Calculated properties

formula & symmetry & functional & result \\
\hline
orthorhombic ordered Cd$_{0.75}$Hg$_{0.25}$Te & Pmm2, orthorhombic & DFT-HSE06 & cell volume (8 atoms) 282.7 Å³ \\
tetragonal CuIn$_{3}$Pd$_{4}$ & P4/mmm, tetragonal & vdW-DF2 & cell volume 152.3 Å³; number of formula units Z 1; volume per atom 19.04 Å³ \\
rhombohedral Lu$_{4}$O$_{14}$Sn$_{3}$Zr & R-3m, rhombohedral & DFT-HSE06 & cell volume (hexagonal axes) 830.4 Å³; number of atoms in the cell 66 \\
rhombohedral perovskite CoLaO$_{3}$ & - & r2SCAN+rVV10 & cell volume (hexagonal axes) 327.2 Å³; number of atoms in the cell 30 \\